Computed values

DFT-r2SCAN gives Al₃O₇V (space group R3m) (temperature: 300) a lattice thermal conductivity in its best direction at 300 K by the Boltzmann equation in r2SCAN of 9.12 W/(m K), a mean lattice thermal conductivity with one isotope of each element at 300 K by the Boltzmann equation in r2SCAN of 8.52 W/(m K), a share of the heat-carrying phonons' scattering that is by four-phonon collisions at 300 K by the Boltzmann equation in r2SCAN of 19.3 %, a free path beyond which half of the heat is carried at 300 K by the Boltzmann equation in r2SCAN of 31.6 nm, a lattice thermal conductivity along a at 300 K by the Boltzmann equation in r2SCAN of 9.12 W/(m K) and a lattice thermal conductivity along b at 300 K by the Boltzmann equation in r2SCAN of 9.12 W/(m K).

DFT-r2SCAN predicts that AlAsSi₄ (space group Pmn2₁) (temperature: 300) has a lattice thermal conductivity in its best direction at 300 K by the Boltzmann equation in r2SCAN of 61.26 W/(m K), a mean lattice thermal conductivity with one isotope of each element at 300 K by the Boltzmann equation in r2SCAN of 43.31 W/(m K), a share of the heat-carrying phonons' scattering that is by four-phonon collisions at 300 K by the Boltzmann equation in r2SCAN of 6.8 %, a free path beyond which half of the heat is carried at 300 K by the Boltzmann equation in r2SCAN of 334.2 nm, a lattice thermal conductivity along a at 300 K by the Boltzmann equation in r2SCAN of 61.26 W/(m K) and a lattice thermal conductivity along b at 300 K by the Boltzmann equation in r2SCAN of 27.87 W/(m K).

DFT-r2SCAN predicts that ZnCN2 (space group R-3m) (temperature: 300) has a lattice thermal conductivity in its best direction at 300 K by the Boltzmann equation in r2SCAN of 7.45 W/(m K), a mean lattice thermal conductivity with one isotope of each element at 300 K by the Boltzmann equation in r2SCAN of 5.08 W/(m K), a share of the heat-carrying phonons' scattering that is by four-phonon collisions at 300 K by the Boltzmann equation in r2SCAN of 18.1 %, a free path beyond which half of the heat is carried at 300 K by the Boltzmann equation in r2SCAN of 13.2 nm, a lattice thermal conductivity along a at 300 K by the Boltzmann equation in r2SCAN of 3.85 W/(m K) and a lattice thermal conductivity along b at 300 K by the Boltzmann equation in r2SCAN of 3.85 W/(m K).

DFT-r2SCAN predicts that BiGa2Al(BO3)4 (space group C2) has a lattice thermal conductivity in its best direction at 300 K by the Boltzmann equation in r2SCAN of 6.33 W/(m K).